crystal	space group	method	layer strain when freed [%]	layer spacing in the crystal [Å]	shortest contact between layers [Å]
Co2NbSe3	P21/m	r2SCAN+rVV10	0.0	6.20	3.64